Mg3Ag12Ga in P4/mmm, tetragonal / DFT-r2SCAN / maximum ρλ over the transport axes: 11.3 ×10⁻¹⁶ Ω m²
Sc3As2 in Pnma, orthorhombic / DFT-r2SCAN / maximum ρλ over the transport axes: 50.3 ×10⁻¹⁶ Ω m² / spin polarization of the current: 38 %